First-principles data

YPtBi (F-43m) by GGA-PBE -> unit cell volume (Z = 4) 306.8 Å³
tetragonal Mg₂Sc₂Pt₄B (I4/mmm) by PET-OMat-S (machine-learned potential) -> unit cell volume 297.9 Å³, number of formula units Z 2
orthorhombic BaSeI (Immm) by TPSS -> unit cell volume (Z = 4) 504.6 Å³
trigonal TiMoC (P3m1) by optB88-vdW -> unit cell volume 37.83 Å³, number of atoms in the cell 3
orthorhombic KRbAsOF₅ (Imm2) by GGA-PBEsol -> unit cell volume (Z = 2) 300.5 Å³, volume per atom 16.69 Å³
TiRuNiSi2 (I-4m2) by GGA-PBE -> unit cell volume (10 atoms) 141.0 Å³
hexagonal SrAg₂ (P6/mmm) by r2SCAN meta-GGA -> unit cell volume 79.92 Å³, number of formula units Z 1, volume per atom 26.64 Å³
cubic La₃AlO (Pm3̄m) by HSE06 hybrid DFT -> unit cell volume (5 atoms) 127.1 Å³